Simulation summary

According to r2SCAN meta-GGA, tetragonal Li4SrN2 (I4_1/amd, No. 141) has an E above hull of 0.0 meV/atom, an E_coh of 3.06 eV per atom and a theoretical density of 2.46 g/cm³.
According to r²SCAN+rVV10, monoclinic CsRbNaI3 (P2_1/m, No. 11) has an E above hull of 33 meV/atom, an E_coh of 2.81 eV per atom, a theoretical density of 3.74 g/cm³ and a heat of formation with spin-orbit effects included of -1.614 eV per atom.
At the r2SCAN meta-GGA level, NpCr2Ge2 (Immm) shows an E above hull of 0.0 meV/atom, an E_coh of 4.17 eV per atom, a theoretical density of 8.79 g/cm³ and a heat of formation with spin-orbit effects included of -0.329 eV per atom.
At the r²SCAN+rVV10 level, monoclinic K2CeDySe4 (P2/m, No. 10) (remark: 4f levels left out) shows an E above hull of 7 meV/atom, a theoretical density of 4.86 g/cm³ and a net magnetic moment excluding Dy 4f moments of 1 μB per formula unit.
At the r2SCAN meta-GGA level, tetragonal Sc2O2Se (I4/mmm, No. 139) shows an E above hull of 67 meV/atom, an E_coh of 6.41 eV per atom and a theoretical density of 4.52 g/cm³.
At the r²SCAN+rVV10 level, rhombohedral Na4Tm3ScTe8 (R-3m, No. 166) (remark: 4f levels left out) shows an E above hull of 3 meV/atom, a theoretical density of 5.79 g/cm³ and a heat of formation with spin-orbit effects included of -1.494 eV per atom.
At the r²SCAN+rVV10 level, α-BeI2 (Ibam) shows an E above hull of 13 meV/atom, an E_coh of 2.90 eV per atom, a theoretical density of 4.28 g/cm³ and a heat of formation with spin-orbit effects included of -0.618 eV per atom. In the lab, BeI2 (Ibam) shows a density of 4.325 g/cm³ (orthorhombic, 298 K). In the lab, BeI2 (phase not stated) shows a cohesive energy of 165.6 kcal/mol (298 K) and a formation enthalpy of -0.653 eV/atom (298 K).
At the r²SCAN+U level, cubic Rb2CaVF6 (Fm-3m, No. 225) shows an E above hull of 0.0 meV/atom and a theoretical density of 3.90 g/cm³.
According to r²SCAN+U, FePO4 (I-4) has an E above hull of 28 meV/atom and a theoretical density of 2.51 g/cm³. Experiment gives FePO4 (α, trigonal, P3121) a density of 3.02 g/cm³.
According to r2SCAN meta-GGA, YbCrO3 (Pnma) has an E above hull of 0.0 meV/atom, an E_coh of 5.80 eV per atom, a theoretical density of 8.52 g/cm³ and a heat of formation with spin-orbit effects included of -3.013 eV per atom.
At the r²SCAN+rVV10 level, triclinic C14H13AuClN3 (P-1, No. 2) shows an E above hull of 209 meV/atom, an E_coh of 4.98 eV per atom, a theoretical density of 2.28 g/cm³ and a heat of formation with spin-orbit effects included of -0.044 eV per atom.
At the r2SCAN meta-GGA level, orthorhombic InAm2SbO7 (Imma, No. 74) shows an E above hull of 0.0 meV/atom, an E_coh of 5.17 eV per atom, a theoretical density of 9.31 g/cm³ and a heat of formation with spin-orbit effects included of -2.516 eV per atom.